Simulation summary

Formula & Space group & Functional & Result \\
\hline
CoGe2Si2Zr & #160 & AM05 & unit cell volume (hexagonal axes) 288.6 Å³; number of atoms in the cell 18 \\
Mn2Ag2AlS6 & C2/m & PBEsol & unit cell volume (22 atoms) 424.4 Å³ \\